First-principles data

GGA-PBE predicts that GeSi₃ (space group P3m1, No. 156) has a cell volume V of 85.03 Å³ and a number of formula units Z of 1.

r²SCAN gives Ca₃RhAg (space group Fmmm, No. 69) a unit cell volume of 1034 Å³ and a number of atoms in the cell of 40.